Task: estimate the SCAN result for InCs3F6 in I4/mmm (on the lattice of Cs3TlF6).
Answer: theoretical band-gap energy 5.4 eV

Task: estimate the DD-r²SCANH with spin-orbit coupling result for Na3Mg4CdOF11 in Pm.
Answer: theoretical band-gap energy 7.8 eV

Task: estimate the HSE06 result for Tl6PoO6 in R-3.
Answer: theoretical band-gap energy 2.1 eV

Q: What does HSEsol give for Ti16Ge8O47Te in P1?
A: The theoretical band-gap energy is 3.3 eV.

Q: What does HSE06 give for SrYAgTe2Se in Cmcm?
A: The theoretical band-gap energy is 1.6 eV.

Q: What does r2SCAN give for Y2Ba2O5 in P4/mmm?
A: The theoretical band-gap energy is 2.5 eV.

Task: estimate the HSE06 result for SnMgF4 in P-1.
Answer: theoretical band-gap energy 4.7 eV

Q: What does HSE06 give for IrFeKO6 in C2?
A: The theoretical band-gap energy is 1.7 eV.

Task: estimate the DSH result for Sn4SrBaO6 in Amm2.
Answer: theoretical band-gap energy 1.4 eV

Q: What does r2SCAN give for Ti3Ni2Au in P-3m1?
A: The theoretical band-gap energy is 0.0 eV.

Q: What does HSE06 give for Zn3CaO4 in Cm?
A: The theoretical band-gap energy is 3.0 eV.

Task: estimate the HISS+SOC result for the (100) surface of Cd5S4Se in I-4 (18.6 Å film).
Answer: theoretical band-gap energy 2.0 eV

Q: What does HSE06 give for V2ZnBa2O8 in P2_1/c?
A: The theoretical band-gap energy is 5.2 eV.

Q: What does HSE06 give for AlCo2FeC in P4/mmm (-2% biaxial strain in the (100) plane)?
A: The theoretical band-gap energy is 0.0 eV.

Q: What does HISS give for BiSrCsBr6 in P312 (-1.6% biaxial strain in the (11-20) plane)?
A: The theoretical band-gap energy is 4.8 eV.

Task: estimate the DD-r²SCANH result for PbYO2Cl in I4mm.
Answer: theoretical band-gap energy 5.1 eV